Calculated properties

Formula & Symmetry & System & Method & Result \\
\hline
La$_4$GeP$_2$Se & Cmmm & - & HSE06 & computed band gap 0.00 eV \\
FeCoNi$_2$ & I4/mmm & +2.4% (001) biaxial strain & PBEsol & volume 10.8 Å³/atom \\
InGaO$_3$(11$\bar{2}$0) deposited on SrS(100) & - & - & r2SCAN+rVV10 & work of separation 1.78 J/m²; shortest distance across 2.41 Å; interface dipole 1.20 eV \\
Mg3Nb2O8 & Cmce & - & r2SCAN & hole mass (along b) 3.0 m_e; hole mass (along a) 7.1 m_e; hole mass (along c) 9.9 m_e \\
Sr$_2$SnS$_5$ & P2$_1$2$_1$2 & - & r2SCAN & distance to the next valence band 0.00 eV \\
WFeNi2 & I-4m2 & - & r2SCAN & field gradient Vzz (W) -1.06 ×10²¹ V/m²; field gradient's asymmetry (W) 0.00; field gradient Vzz (Fe) -2.81 ×10²¹ V/m²; field gradient's asymmetry (Fe) 0.00 \\
HoB$_{12}$ & Fm$\bar{3}$m & - & r2SCAN & electron phonon coupling lambda 0.29; three lowest branches share of lambda 24 %; superconducting temperature without 4f moments 0.00 K; superconducting temperature anisotropic without 4f moments 0.00 K; Sommerfeld coefficient with phonon enhancement 2.9 mJ/(K² mol of formula units); states of both spins at Fermi level 0.07 per eV per atom \\
Sn$_2$SeS & P2$_1$/m & - & r2SCAN+rVV10 & bulk over shear modulus 1.55; longitudinal sound speed 3.25 km/s; transverse sound speed 1.92 km/s; mean sound speed 2.12 km/s; Debye temperature 214 K; minimum lattice thermal conductivity 0.45 W/(m K) \\